DFT results

- HfCu2Cs2Se4 (P2), C222 ordered phase, 50% dissimilar pairs: SCAN+rVV10 (remark: doubtful: it includes the strain energy of another functional's geometry) configurational energy relative to the ordered C222 structure containing 100% unlike pairs 42.33 meV per atom
- SnSc2Se6 (P-31m): r²SCAN+rVV10 ratio of the second-largest to the largest principal plasma energy 0.93, fraction of incident solar radiation absorbed by a flat surface 64 %, visible light transmission (VLT) at 200 nm film thickness 1 %, −ε_1/ε_2 at 555 nm 0.00, reflectivity at 555 nm 26 %, reflectance contrast between polarisations at 555 nm 1 points
- Mg4SnN4 (P-1): DFT-r2SCAN average net Bader charge per Mg atom 1.69 e, average net Bader charge per Sn atom 1.85 e, average net Bader charge per N atom -2.15 e
- Ce3Cm5N8 (R-3m): DFT-r2SCAN volume 16.1 Å³ per atom
- Al6Au2Ba2Si3 (I4mm): DFT-r2SCAN plasma frequency 3.18 eV, root-mean-square Fermi velocity 5.04 ×10⁵ m/s, ρλ 26.7 ×10⁻¹⁶ Ω m², ω_p,min 1.81 eV, max. plasma freq. 3.68 eV, ρλ product along the best axis 20.2 ×10⁻¹⁶ Ω m²
- Ru2YB2 (Fddd): DFT-r2SCAN volume 14.3 Å³ per atom
- SnZn2Ti3 (Cmmm): DFT-r2SCAN n(Ti 3d) per atom summed over filled states 3.1, centre of gravity of the occupied Ti 3d states with respect to the Fermi energy -1.82 eV, n(Zn 3d) per atom summed over filled states 9.9, centre of gravity of the occupied Zn 3d states with respect to the Fermi energy -7.48 eV, n(Sn 5s) per atom summed over filled states 1.5, centre of gravity of the occupied Sn 5s states with respect to the Fermi energy -8.50 eV
- InRu5Nb4 (P4/mmm): DFT-r2SCAN mean interband ε″ (800–2500 nm) 39
- HoB2C2 (P4/mbm), electrons: r²SCAN+SOC (remark: The undoped crystal's own electrons and holes change the coefficient by 10 μV/K or more up to 10²⁰ per cm³ at 300 K, up to 10²¹ at 600 K and up to 10²¹ at 900 K, and the second set's often at heavier doping and lower temperature too. Those values hang on the overlap, and on giving electrons and holes the same relaxation time. r2SCAN can close a real gap. In the DFT code and without spin-orbit coupling, HSE06 gives these bands no gap) 300 K Seebeck coefficient when doped to 1e+18 carriers per cubic centimeter -5 μV/K, 300 K Seebeck coefficient when doped to 1e+19 carriers per cubic centimeter -5 μV/K, 300 K Seebeck coefficient when doped to 1e+20 carriers per cubic centimeter -5 μV/K, 300 K Seebeck coefficient when doped to 1e+21 carriers per cubic centimeter -4 μV/K
- CdAs2 (cadmium diarsenide) (I4122), for T = 300 K: r²SCAN+rVV10 phononic part of the thermal conductivity 3.6 W/(m K), isotopically pure lattice thermal conductivity 3.7 W/(m K), lattice thermal conductivity of a polycrystal with 100 nm grains 2.2 W/(m K), phonon thermal diffusivity 2.3 mm²/s, isochoric volumetric heat capacity 1.58 MJ/(m³ K), heat-capacity-weighted anharmonic phonon linewidth as a percentage of frequency 1.8
- PdF4 (palladium tetrafluoride) (Cmce), sheet, thickness of 2 layers: r²SCAN+D3(BJ)-ATM cleaving energy 0.26 J/m²
- Ga2AsSe4 (P4/nnc): r²SCAN+rVV10 energy separation between the two highest valence bands 0.00 eV
- Cr3W2B4 (P21/c): DFT-r2SCAN volume 9.5 Å³ per atom
- Sr2InTaO6 (I4/m), Sr vacancy: DFT-HSE06 (remark: further charges may be stable; The perfect crystal gains by a distortion that a defect or a carrier set off in another calculation, so it is probably unstable at 0 K, and these numbers are for the undistorted form) transition level (4+/3+) above E_v 0.27 eV, transition level (4+/3+) below E_c 5.63 eV, triple donor level (3+/2+) above E_v 0.65 eV, triple donor level (3+/2+) below E_c 5.25 eV, transition level (2+/2-) above E_v 1.03 eV, transition level (2+/2-) below E_c 4.87 eV
- InRb4SbBr12 (P4/mmm): r²SCAN+rVV10 energy above the convex hull 0.0 meV per atom, crystal binding energy relative to isolated atoms 2.81 eV per atom, density 4.30 g/cm3, E_form (SOC) -1.328 eV per atom
- NbFePb2O6 (Fm-3m), uniaxial [110] strain of +0.8%: DFT-r2SCAN (remark: not the ground state) volume 12.8 Å³ per atom
- (105) Al4Lu surface (Imma): DFT-r2SCAN r2SCAN molecular adsorption energy of N2 -1.03 eV
- Ti3CNS (P-3m1): DFT-r2SCAN electric field gradient (EFG) V_zz at carbon nuclei 0.56 ×10²¹ V/m², EFG asymmetry parameter η at the C site 0.00, electric field gradient (EFG) V_zz at nitrogen nuclei -0.41 ×10²¹ V/m², EFG asymmetry parameter η at the N site 0.00, N quadrupolar coupling magnitude 0.204 MHz, highest nuclear quadrupole resonance frequency of nitrogen 0.153 MHz
- Zn5Au6Cu (Cmmm): DFT-r2SCAN closest Au–Zn contact distance 2.69 Å, closest Cu–Au contact distance 2.70 Å
- In2Se5S (P1): r²SCAN+D3(BJ) longest In–neighbour distance in the first coordination sphere 2.655 Å
- AlMn3Ta2 (P63/mmc): r²SCAN+SOC Ta orbital moment for magnetization along [1 −1 0] -0.002 μ_B
- Li2NpPuF8 (I-4): r²SCAN+U ΔH_f -3.82 eV per atom
- Co3B7O13Br (F222): r²SCAN+U closest B–O contact distance 1.43 Å, closest Co–O contact distance 2.04 Å, closest Co–Br contact distance 2.84 Å
- Ga3Ru (P42/mnm): HSE06+SOC a-axis Seebeck coefficient α_a (undoped, T = 600 K) 349 μV/K, a-axis Seebeck coefficient α_a (undoped, T = 900 K) 298 μV/K, thermoelectric power of the undoped crystal parallel to the c axis at 600 K 368 μV/K, thermoelectric power of the undoped crystal parallel to the c axis at 900 K 300 μV/K
- (001) Ba2P2TeO9 surface (P-1), top layer O, then Ba, from the bulk band edges: DFT-HSE06 E_vac − E_CBM 1.95 eV
- sphalerite (zinc(II) sulfide), O at the S position, under the most favorable growth conditions for the defect: r²SCAN with HSE06 band edges formation energy at the VBM for charge state 0 0.65 eV, formation energy at the VBM for charge state -1 4.16 eV
- Ir3Ti/a-SiO2: r²SCAN with HSE06 band edges (remark: a learned potential made the glass; doubtful) hole Schottky barrier 4.79 eV
- Ag3YLa (Cmcm): DFT-r2SCAN ε″ (interband, 3 eV) 5.4, ε″ (interband, 5 eV) 5.3
- DyRbO2 (R-3m), Mg at the Dy position: r²SCAN with HSE06 band edges emission FWHM at room temperature for electron capture in charge state 0 0.67 eV
- MnScB4 (Pbam): r²SCAN+SOC μ_orb of Sc (spins ∥ c) -0.001 μ_B, m_orb(Sc) for M ∥ b -0.002 μ_B
- Cd5Zr2Li (I4/mmm): DFT-r2SCAN DOS(E_F) 0.52 per eV per atom
- Co5Ni (Cmmm), +1.6% uniaxial strain along [100]: EAM (force field) volume 11.2 Å³ per atom